Computed values

Calculations on a-Ge₁₇Si₁₄Se₅₇Te₁₂ with r2SCAN with HSE06's shift (remark: a learned potential made the glass) yield a refractive index at 1550 nm of 2.519.